Simulation summary

Task: estimate the PBEsol result for alabandite (MnS).
Answer: unit cell volume (8 atoms) 125.7 Å³

Task: estimate the HSE12s result for Au₃SnBi₂ in I4/mmm, no. 139.
Answer: unit cell volume (Z = 2) 298.1 Å³

Q: What does RPBE give for AgIr₃Ni₂ in P3m1, no. 156?
A: The unit cell volume is 85.93 Å³ and the number of atoms in the cell is 6.

Task: estimate the r2SCAN result for Ba₈CaAu₄ in C2/m, no. 12.
Answer: unit cell volume (26 atoms) 1277 Å³

Task: estimate the PBEsol result for Zr₃IrGa₅ in P-62m, no. 189.
Answer: unit cell volume (9 atoms) 152.9 Å³

Q: What does PBEsol give for VNbAs2Cl2 in P2/m?
A: The unit cell volume is 114.2 Å³, the number of atoms in the cell is 6 and the volume per atom is 19.04 Å³.

Q: What does LDA give for HfCl₄ in P2/c, no. 13?
A: The unit cell volume is 246.3 Å³, the number of atoms in the cell is 10 and the volume per atom is 24.63 Å³.

Q: What does PBEsol give for B₃N₂As in C222, no. 21?
A: The unit cell volume (24 atoms) is 195.8 Å³.